| Crystal | Symmetry | Functional | Absorption of a small sphere in water (400 to 700 nm) [μm²/μm³] | Absorption of a small sphere in water (700 to 1350 nm) [μm²/μm³] |
|---|---|---|---|---|
| Pd2Pt3Sb2 | C2/m | r²SCAN | 18 | 4.6 |
| NiSbAs | Pmn2<sub>1</sub> | r²SCAN | 9.6 | 3.7 |
| Y<sub>3</sub>Ni<sub>7</sub>B<sub>2</sub> | P6<sub>3</sub>/mmc | r²SCAN | 16 | 4.5 |
| PdPt3Cu2 | P-3m1 | r²SCAN | 16 | 2.9 |
| YbHfP<sub>2</sub> | R-3m | r²SCAN | 15 | 8.7 |
| La<sub>4</sub>CuAu<sub>2</sub>Sb<sub>8</sub> | I-42m | r²SCAN+rVV10 | 14 | 8.1 |
| Y<sub>2</sub>RhGa<sub>8</sub> | P4/mmm | r²SCAN | 12 | 3.9 |
| Mg<sub>4</sub>Pd<sub>2</sub>Au<sub>3</sub> | C2/m | r²SCAN | 27 | 2.4 |